Q: What does r2SCAN+rVV10 give for Na3NdEr2Se6 (C2/m, No. 12)?
A: The cell volume V is 608.2 Å³ and the number of formula units Z is 2.

Q: What does PET-OMat-S (machine-learned potential) give for Y3Sc3InN7 (R3m, No. 160)?
A: The cell volume V (hexagonal axes, 42 atoms) is 549.7 Å³.

Task: estimate the HSE06 result for ScZr3P2 (I4mm, No. 107).
Answer: cell volume V (Z = 2) 219.9 Å³ and volume per atom 18.33 Å³

Task: estimate the r2SCAN+rVV10 result for Bi2Sn2Te2S3 (P-3m1, No. 164).
Answer: cell volume V (Z = 1) 255.9 Å³ and volume per atom 28.43 Å³

Q: What does r2SCAN give for Ag24InSn7 (Imm2, No. 44)?
A: The cell volume V is 1201 Å³, the number of atoms in the cell is 64 and the volume per atom is 18.76 Å³.

Q: What does r2SCAN+U give for Ba3Pu4O12 (C2/m, No. 12)?
A: The cell volume V (Z = 2) is 652.8 Å³.

Q: What does LDA give for Cs3InF4 (R3m, No. 160)?
A: The cell volume V (hexagonal axes) is 569.2 Å³ and the number of formula units Z is 3.

Q: What does PBEsol give for TiNb5Ni6 (Immm)?
A: The cell volume V (Z = 2) is 330.6 Å³.

Task: estimate the r2SCAN+rVV10 result for GeI2 (R-3m).
Answer: cell volume V (hexagonal axes, Z = 3) 321.5 Å³

Task: estimate the AM05 result for Ti2Ag (I4/mmm, No. 139).
Answer: cell volume V 99.36 Å³ and number of formula units Z 2

Task: estimate the PBEsol result for Au4Cu (I4/mmm).
Answer: cell volume V (Z = 2) 158.9 Å³

Q: What does PBEsol give for Ir2ZnGe (P4/mmm, No. 123)?
A: The cell volume V (4 atoms) is 54.90 Å³.

Task: estimate the PBEsol result for BaSrPt2Ge6 (Amm2, No. 38).
Answer: cell volume V 413.7 Å³ and number of formula units Z 2

Q: What does MACE-MPA-0 (machine-learned potential) give for ordered Mg0.5Hg0.5O (R-3m, No. 166)?
A: The cell volume V (hexagonal axes, 12 atoms) is 168.2 Å³.

Task: estimate the PBEsol result for Y2Sc5InN8 (C222).
Answer: cell volume V 388.9 Å³ and number of formula units Z 2

Task: estimate the MS0 result for MgLaNi2Sb2 (P-3m1, No. 164).
Answer: cell volume V (Z = 1) 118.8 Å³